{"compound": "CuInI4", "space_group": "No. 166", "method": "MACE-MPA-0 (machine-learned potential)", "unit cell volume (hexagonal axes) [Å³]": 683.7, "number of formula units Z": 3}